First-principles data

* ScHf₂TaCo₄Sb₄ [P4̄2m]: r²SCAN bulk modulus B0 151 GPa
* Sb₂O(SO₄)₂ [P4₁2₁2]: r²SCAN ion-clamped dielectric constant 3.19, ionic part of the relative permittivity 18.3, index of refraction 1.79, Δn 0.103, sub-bandgap reflectance 0.080, electronic polarizability 19.4 Å³ per formula unit
* crystalline Ti₃NbN₄ on top of Al₂O₃, with 2 interfacial O atoms per nm²: r2SCAN with HSE06 band edges (remark: a learned potential made the glass; doubtful) φBp 3.681 eV
* sodium lithium gallium arsenide Na₂LiGaAs₂ [Cmce], 300 K: r²SCAN κL along a 2.9 W m-1 K-1, κph ∥ b 1.5 W m-1 K-1, lattice thermal conductivity κl in the c direction 2.9 W m-1 K-1
* HfNbMoZn intermetallic [P4mm]: r²SCAN unscreened Drude plasma frequency ħω_p 4.15 eV, lowest bare plasma energy over all polarisations 3.90 eV, energy of the lowest plasmon mode 15.27 eV, αs (opaque sample) 43 %, light transmittance τv of a 10 nm layer 21 %, width of the hyperbolic region 0.00 eV
* CaWO₄ (calcium tungsten oxide) [I4₁/a], (100) plane strained biaxially by +3%: r²SCAN hole effective mass mh* harmonically averaged over directions 2.201 m₀, strain-induced change in total energy 8.786 meV/atom, mean in-plane normal stress in the tension-positive convention 3.814 GPa
* WNiP2 [P63/mmc], (10-10) surface, ending in P over WNi: r²SCAN mean of the two principal surface stresses (tension positive) 1.7 N/m
* monoclinic Ga2S3 [Cc]: r²SCAN vib. free energy (50 K) 42 meV/atom, vib. free energy (100 K) 39 meV/atom, vib. free energy (200 K) 24 meV/atom, vib. free energy (298 K) -1 meV/atom, vib. free energy (600 K) -118 meV/atom, vib. free energy (1000 K) -331 meV/atom
* CaAuZn₃ intermetallic [I4mm]: SOGGA11 E_form -0.41 eV atom⁻¹
* Ba5Zn3 [P4/mmm]: r2SCAN+rVV10 DOS at the Fermi level 1.03 per eV per atom
* Li2AgAuSb4 [P1]: PBEsol cell volume per atom 23.0 Å³ per atom
* zinc-blende SiGe, uniaxially strained by -3.6% along [001]: LDA cell volume per atom 20.4 Å³ per atom
* K₃Lu₃Se₄S₂ [C2/m]: optB88-vdW hole effective mass mh* harmonically averaged over directions 0.432 m₀
* Ca₃Au₂Ga₄ intermetallic [C2/m], (100) surface, top layer Ga, then Ga: r²SCAN WF 3.60 eV
* a-W₀.₆₂B₀.₃₈: r²SCAN (remark: a learned potential made the glass) material density 15.9 g cm⁻³
* SiGeO₄ [I4₁md]: rigid-ion Morse (force field) cell volume per atom 8.9 Å³ per atom
* Zn₃InAsTe₃ [Pmm2]: r2SCAN+rVV10 bulk modulus B0 54 GPa
* strontium manganese rhenium silicide Sr₄Mn₃ReSi₄ [I4̄2m]: r²SCAN longitudinal wave speed cL in a polycrystal 3.694 km s⁻¹, S-wave velocity of the polycrystalline material 2.378 km s⁻¹, Debye characteristic temperature from elastic data 263.9 K
* Ni₃Sb₂S₂ [C2/m]: r²SCAN 3d-projected electron count per Ni site in the occupied bands 8.8, centre of gravity of the occupied Ni 3d states with respect to the Fermi energy -2.41 eV, 5s-projected electron count per Sb site in the occupied bands 1.8, centre of gravity of the occupied Sb 5s states with respect to the Fermi energy -9.68 eV, 5p-projected electron count per Sb site in the occupied bands 3.2, centre of gravity of the occupied Sb 5p states with respect to the Fermi energy -3.90 eV
* calcium palladium tin antimonide Ca₂Pd₄Sn₃Sb [P4̄m2]: r²SCAN DOS at the Fermi level 0.42 per eV per atom
* Sr(AsF₆)F [P1̄], conduction electrons: HSE06 with spin–orbit coupling S (900 K, doping 1e+18 cm⁻³) -626 uV/K, S (900 K, doping 1e+19 cm⁻³) -428 uV/K, S (900 K, doping 1e+20 cm⁻³) -236 uV/K, S (900 K, doping 1e+21 cm⁻³) -76 uV/K
* RbInP2O7 [P21/c], at 300 K: r²SCAN constant-volume heat capacity 1.89 MJ/(m³ K)
* InGa4As5 [P21]: r2SCAN+rVV10 magnetic moment per atom 0.00 μ_B/atom
* Cd3Hg3Se2Te4 [C222]: PET-MAD-S 1.6+D3(BJ) (machine-learned potential) E_form -0.40 eV atom⁻¹